## Ti2MnCoPt2Al2 [P-4m2, No. 115]
r²SCAN results
bulk modulus B0: 195 GPa